Q: What does DFT-r2SCAN give for calcium nickel antimonide (CaNi6Sb4) in #187?
A: The field gradient Vzz (Ca) is -1.29 ×10²¹ V/m², the field gradient's asymmetry (Ca) is 0.00, the quadrupole coupling size (Ca) is 1.27 MHz and the highest NQR line (Ca) is 0.273 MHz.

Task: estimate the r2SCAN+rVV10 result for bismuth indium tin bromide (BiInSnBr6) in #163.
Answer: field gradient Vzz (Bi) 0.90 ×10²¹ V/m², field gradient's asymmetry (Bi) 0.00, quadrupole coupling size (Bi) 9.15 MHz, highest NQR line (Bi) 1.53 MHz, field gradient Vzz (In) 0.42 ×10²¹ V/m² and field gradient's asymmetry (In) 0.00